r²SCAN+rVV10 shifted to the HSE06 gap predicts that Bi₂CaSr₂ (space group Ibam, No. 72) has an a-axis refractive index at 589 nm of 4.35, an index of refraction along b at a wavelength of 589 nm of 3.56 and a n_c(589 nm) of 3.52. r²SCAN+rVV10 shifted to the HSE06 gap gives Ba3InS4Cl (space group I4/mcm) a real part of the refractive index at 589 nm with the electric field perpendicular to c of 2.23 and a n_c(589 nm) of 2.29. r²SCAN+U shifted to the HSE06 gap predicts that InNiNaCl₆ (space group P3̄1c, No. 163) has a real part of the refractive index at 589 nm with the electric field perpendicular to c of 1.81 and a n_c(589 nm) of 1.78. r²SCAN shifted to the HSE06 gap gives Rb2TlIrO4 (space group I-4m2) a real part of the refractive index at 589 nm with the electric field perpendicular to c of 2.18 and a n_c(589 nm) of 1.68. r²SCAN shifted to the HSE06 gap with spin–orbit coupling predicts that ordered Rb₀.₅Na₀.₅At (space group R3̄m, No. 166) has a real part of the refractive index at 589 nm with the electric field perpendicular to c of 2.01 and a n_c(589 nm) of 2.02. r²SCAN shifted to the HSE06 gap predicts that NaZn4As3 (space group R-3m) has a real part of the refractive index at 589 nm with the electric field perpendicular to c of 4.44 and a n_c(589 nm) of 3.97. r²SCAN shifted to the HSE06 gap predicts that Ba2YCu2InO7 (space group P4/mmm) has a real part of the refractive index at 589 nm with the electric field perpendicular to c of 2.56 and a n_c(589 nm) of 2.07. r²SCAN shifted to the HSE06 gap predicts that SnSrB₂S₆ (space group R3̄, No. 148) has a real part of the refractive index at 589 nm with the electric field perpendicular to c of 2.99 and a n_c(589 nm) of 2.27.